First-principles data

Formula & Symmetry & Theory & Result \\
\hline
MgLa2TiO6 & #148 & mBEEF & unit cell volume (hexagonal axes, 30 atoms) 365.2 Å³; volume per atom 12.17 Å³ \\
In3Se & Imm2 & r2SCAN+SOC & volume of the conventional unit cell 218.9 Å³; number of atoms in the cell 8 \\
Ti2VS3 & #182 & PET-OMat-S (machine-learned potential) & volume of the conventional unit cell 172.3 Å³; number of atoms in the cell 12 \\
InB3P4 & #215 & rSCAN & unit cell volume (8 atoms) 118.5 Å³ \\
Tl3VO4 & #40 & DFT (r2SCAN) & unit-cell volume (32 atoms) 617.0 Å³ \\
FrCrSe2 & R-3m & DFT (PBEsol) & unit cell volume (hexagonal axes) 310.3 Å³; number of formula units Z 3; volume per atom 25.86 Å³ \\
LaTlSe2 & R-3m & PET-OMat-S (machine-learned potential) & cell volume V (hexagonal axes) 392.7 Å³; number of formula units Z 3 \\
RbKNaSb & P-6m2 & SevenNet-l3i5 (machine-learned potential) & conventional cell volume 321.2 Å³; number of formula units Z 2 \\
Al7N3As3Sb & #44 & PET-OMAD-S (machine-learned potential) & unit-cell volume 477.1 Å³; number of formula units Z 2; volume per atom 17.04 Å³ \\
ordered Ga0.5Al0.5P0.25As0.75 & #115 & GFN1-xTB (tight binding) & cell volume (8 atoms) 180.6 Å³; volume per atom 22.58 Å³ \\
YScN2 & #123 & rSCAN & cell volume V (4 atoms) 52.40 Å³ \\
chalcopyrite AgFeSe2 & #122 & HSEsol & unit cell volume 377.6 Å³; number of atoms in the cell 16 \\
CoFe2Ni & #123 & EAM (force field) & unit cell volume (4 atoms) 45.45 Å³; volume per atom 11.36 Å³ \\
Ge3Sb4 & #176 & DFT (PBE) & unit cell volume 483.3 Å³; number of formula units Z 2 \\
NaCdAsO4 & #82 & DFT (PBEsol) & unit cell volume (14 atoms) 232.5 Å³; volume per atom 16.61 Å³ \\
Fe8Ge & #139 & DFT (r2SCAN) & cell volume (Z = 2) 218.0 Å³; volume per atom 12.11 Å³ \\